First-principles data

We ran r²SCAN+rVV10 on F-43m NdPdBi(110) on Fm-3m PbSe(110), fit 2 and found that its ideal work of separation (W_sep) is 1.15 J m⁻², its shortest distance across the interface is 2.66 Å and its dipole potential step across the interface is -0.440 eV.
We ran r²SCAN+rVV10 on a monoclinic Ni3Sn4(001)/tetragonal BaNb4O6(001) junction and found that its ideal work of separation (W_sep) is 1.24 J m⁻², its shortest distance across the interface is 2.03 Å and its Φ(film) − Φ(substrate) is 1.25 eV.
When a tetragonal Cu2ZnSiTe4(001)/orthorhombic BiInO3(110) junction is calculated with r²SCAN+rVV10, the ideal work of separation (W_sep) is 0.45 J m⁻², the shortest distance across the interface is 2.01 Å and the dipole potential step across the interface is 1.29 eV.
We ran r²SCAN+rVV10 on a monoclinic TiS3(001)/tetragonal CuGaTe2(110) junction and found that its ideal work of separation (W_sep) is 0.210 J m⁻², its shortest distance across the interface is 2.32 Å and its dipole potential step across the interface is 0.188 eV.